Calculated properties

* D03 trimanganese silicide, (331)-oriented surface: DFT (r2SCAN) (remark: perhaps lowered by a distortion) surface energy σ 1.78 J m-2
* Sr2PbBiP (P21/m): r2SCAN shifted to the HSE06 gap+SOC static index of refraction (electronic only) 4.45, high-frequency dielectric constant 19.8, refractive index at a wavelength of 589 nm 2.88, zero-frequency electronic birefringence Δn(0) 2.548, birefringence value (Δn) at λ = 589 nm 2.127, energy at which direct absorption first reaches 1 per micrometre 0.45 eV
* film of ScNi₂(111) (Fd3̄m) on LaOS(111) (Cmce): r2SCAN+rVV10 (remark: this method failed a lab check: work of separation) ideal work of separation 2.57 J m-2
* triclinic Co₃(P₂O₇)₂ (P1̄, No. 2): r2SCAN+U energy above the convex hull 87 meV atom⁻¹, ρ 3.31 g/cc
* Bi2TeS2 (R-3m), temperature: 600, bands: hse06, carriers: electrons, doping: 19: perturbation theory (r2SCAN) electronic contribution to the dielectric constant as entered in AMSET 15.5
* cubic La₃RuSn (Pm3̄m, No. 221): SCAN mean atomic volume 31.7 Å3/atom
* SrSiO3 (P-1), Si vacancy, site 2i at 0.38 0.66 0.71: r2SCAN with HSE06 band edges (remark: further charges may be stable) (-1/-2) CTL above the VBM 3.02 eV, (-1/-2) CTL below the CBM 3.17 eV, (-2/-4) CTL above the VBM 4.29 eV, (-2/-4) CTL below the CBM 1.90 eV
* rhombohedral Ga₃AlPAs₃ (R3m, No. 160): r2SCAN0 calculated direct gap Eg,dir 2.904 eV
* tetragonal Zr₂AgS₄ (I4₁/amd, No. 141), hafnium substitutional on zirconium (Hf_{Zr}), 1 out of 8: DFT (PBEsol) electronic density of states near the Fermi level (within about 0.4 eV) 0.382 states/eV per atom
* tetragonal In₃AlSb₄ (I4̄2m, No. 121), (101)-oriented surface, terminated by a half layer of Sb over In: r2SCAN+rVV10 mean specific surface energy 0.72 J m-2, average tensile surface stress (τ11 + τ22)/2 1.1 N/m
* tetragonal V₄PdPt₅ (P4/mmm, No. 123): DFT (r2SCAN) compression modulus 220 GPa
* cubic Rb₂KGdCl₆ (Fm3̄m, No. 225): hybrid DFT (HSE06) calculated smallest direct band-gap energy Eg,dir 6.14 eV
* monoclinic Zn₂Sn₂As₃P (C2, No. 5), antimony substitutional on tin (Sb_{Sn}): r2SCAN+rVV10 with HSE06 band edges (+1/0) CTL above the VBM 0.93 eV, donor ionization energy (+1/0) 0.04 eV
* SrMnBi2 (I4/mmm): r2SCAN+SOC MAE density 1.70 MJ/m³, magnetic anisotropy energy (MAE) 1.3 meV per magnetic atom
* CsNp2O7 (P2/m): DFT (r2SCAN) energy above the convex hull 73 meV atom⁻¹, cohesive energy 5.63 eV atom⁻¹, ρ 6.44 g/cc, ΔEf with SOC -2.751 eV atom⁻¹
* rhombohedral KTbS₂ (R3̄m, No. 166), holes in the valence band: r2SCAN+SOC Seebeck coefficient α for a doping density of 1e+18/cm³ at 300 K 499 μV/K, Seebeck coefficient α for a doping density of 1e+19/cm³ at 300 K 307 μV/K, Seebeck coefficient α for a doping density of 1e+20/cm³ at 300 K 154 μV/K, Seebeck coefficient α for a doping density of 1e+21/cm³ at 300 K 49 μV/K